Compound	Symmetry	Case	Method	Result
tetragonal Ag1 Ti1 Zr1	P4/nmm, tetragonal	-	PBEsol+DMFT	Sommerfeld coefficient γ 6.282 mJ/(mol K²)
orthorhombic Ca6 Pt1 Rh2	Immm, orthorhombic	-	r2SCAN	energy above hull (E$_{hull}$) 71 meV atom⁻¹; cohesive energy 3.67 eV per atom; electronic DOS g(E$_{F}$) 0.56 per eV per atom; bare Sommerfeld coefficient 11.97 mJ/(mol K²); ρ$_{calc}$ 4.52 g/cm^3; formation energy with SOC -0.426 eV per atom
rhombohedral Co1 Ni1	R$\bar{3}$m, rhombohedral	-	PBEsol+DMFT	Sommerfeld coefficient γ 31.46 mJ/(mol K²)
tetragonal N1 Ni1 Si1 Y1	P4/nmm, tetragonal	-	PBEsol	softest optical mode frequency at q = 0 (negative if unstable) 139.3 1/cm; mean linear thermal expansivity at 300 K 8.566 ppm/K; Grüneisen constant γ at 300 K 1.598; molar heat capacity at constant pressure and 300 K 83.88 J/(mol K); entropy at 298.15 K 87.20 J/(mol K)
orthorhombic Al1 C1 V3	Cmcm, orthorhombic	-	r2SCAN	constant-volume heat capacity (Cv, 50 K) 9.0 J/(mol K); constant-volume heat capacity (Cv, 100 K) 39.0 J/(mol K); constant-volume heat capacity (Cv, 200 K) 79.5 J/(mol K); constant-volume heat capacity (Cv, 298 K) 98.0 J/(mol K); constant-volume heat capacity (Cv, 600 K) 116.5 J/(mol K); constant-volume heat capacity (Cv, 1000 K) 121.5 J/(mol K)
orthorhombic As1 Nb6 P3 Sc2	Amm2, orthorhombic	-	PBEsol+DMFT	Sommerfeld coefficient γ 14.69 mJ/(mol K²)
cubic Ge7 Ir3	Im$\bar{3}$m, cubic	-	r2SCAN, harmonic	r2SCAN vibrational entropy at 298 K 324 J/(mol K); max. phonon frequency at q = 0 (r2SCAN, without NAC) 282 1/cm; frequency of the most unstable phonon mode from r2SCAN (negative, or 0 if all modes are stable) 0 1/cm; r2SCAN frequency of the lowest optical mode at Γ (negative values denote imaginary frequencies) 81 1/cm; mean phonon wavenumber at the r²SCAN level 169 1/cm; r2SCAN-calculated energy of zero-point motion 31.4 meV atom⁻¹
tetragonal Ca1 Ga6 Ir4	I$\bar{4}$2m, tetragonal	-	r2SCAN	energy above hull (E$_{hull}$) 100 meV atom⁻¹; cohesive energy 4.81 eV per atom; electronic DOS g(E$_{F}$) 0.53 per eV per atom; bare Sommerfeld coefficient 13.8 mJ/(mol K²); ρ$_{calc}$ 10.27 g/cm^3; formation energy with SOC -0.473 eV per atom
cubic La3 Mg1 Ru1	Pm$\bar{3}$m, cubic	-	PBEsol+DMFT	Sommerfeld coefficient γ 7.890 mJ/(mol K²)
orthorhombic Ge1 Pt2 Rh1	Fmmm, orthorhombic	-	r2SCAN, harmonic, at constant volume	r²SCAN-calculated harmonic lattice heat capacity C$_{v}$ at 298 K 95.6 J/(mol K)
hexagonal As1 Nd1 Pd1	P6$_{3}$/mmc, hexagonal	-	r2SCAN	energy above hull (E$_{hull}$) 0.0 meV atom⁻¹; electronic DOS g(E$_{F}$) 0.28 per eV per atom; bare Sommerfeld coefficient 1.95 mJ/(mol K²); ρ$_{calc}$ 8.39 g/cm^3
tetragonal Co3 Ni2 Pt1	I4$_{1}$/amd, tetragonal	-	PBEsol+DMFT	Sommerfeld coefficient γ 129.18 mJ/(mol K²)
Co3Ni2	P4/mmm	+1.5% biaxial strain in the (110) plane	PBEsol+DMFT	Sommerfeld coefficient γ 90.75 mJ/(mol K²)
PaFeSi2	Pnma	-	r2SCAN	energy above hull (E$_{hull}$) 0.0 meV atom⁻¹; cohesive energy 5.64 eV per atom; electronic DOS g(E$_{F}$) 0.69 per eV per atom; bare Sommerfeld coefficient 6.48 mJ/(mol K²); ρ$_{calc}$ 8.85 g/cm^3; formation energy with SOC -0.566 eV per atom
tetragonal In6 Ni4 Sr1	I$\bar{4}$2m, tetragonal	-	r2SCAN	energy above hull (E$_{hull}$) 41 meV atom⁻¹; cohesive energy 3.45 eV per atom; electronic DOS g(E$_{F}$) 0.49 per eV per atom; bare Sommerfeld coefficient 12.8 mJ/(mol K²); ρ$_{calc}$ 7.76 g/cm^3
orthorhombic Ba1 O6 Ru2 Sr1	Imm2, orthorhombic	-	PBEsol+DMFT	Sommerfeld coefficient γ 70.39 mJ/(mol K²)